Simulation summary

## orthorhombic NaCoAl4 [Pmma]
DFT-r2SCAN results
volume of the conventional unit cell (Z = 2): 203.8 Å³

## hexagonal Sc6WSb2 [P-62m]
DFT-PBEsol results
cell volume V (Z = 1): 199.4 Å³
volume per atom: 22.16 Å³

## BAlN2 [P-4m2]
DFT-PBE results
volume of the unit cell (4 atoms): 32.77 Å³

## trigonal TiVAs2 [P-3m1]
DFT-r2SCAN results
unit cell volume (Z = 1): 69.04 Å³

## BaAlSnH [P3m1]
DFT-r2SCAN results
cell volume: 97.98 Å³
number of formula units Z: 1

## trigonal AuCuGe2 [P-3m1]
DFT-PBEsol results
volume of the unit cell: 67.94 Å³
number of formula units Z: 1

## triclinic Ag4TeSeS6 [P1]
DFT-PBEsol results
unit cell volume: 259.3 Å³
number of atoms in the cell: 12
volume per atom: 21.61 Å³

## monoclinic Ga4SeTe5 [Cm]
rVV10 results
unit cell volume (20 atoms): 576.3 Å³

## orthorhombic VO (vanadium monoxide) [Pbcm]
r²SCAN+U results
volume of the unit cell: 79.76 Å³
number of formula units Z: 4

## tetragonal Li2BaS2 [I4/mmm]
SCAN+rVV10 results
unit cell volume (10 atoms): 200.1 Å³

## NbCoSi [F-43m]
DFT-PBEsol results
cell volume (Z = 4): 173.0 Å³

## orthorhombic ScAlPAs [Pmm2]
revPBE results
cell volume V (Z = 1): 100.9 Å³

## δ-Pd2Al3 [P-3m1]
EAM (force field) results
conventional cell volume: 88.49 Å³
number of formula units Z: 1

## rhombohedral Ti6BiSb [R-3]
DFT-PBE results
cell volume (hexagonal axes): 439.0 Å³
number of atoms in the cell: 24

## HgCd3S3Se [R3m]
DFT-r2SCAN results
unit cell volume (hexagonal axes): 633.1 Å³
number of formula units Z: 3
volume per atom: 26.38 Å³

## OsSe6 [P21]
r²SCAN+rVV10 results
volume of the unit cell (70 atoms): 1677 Å³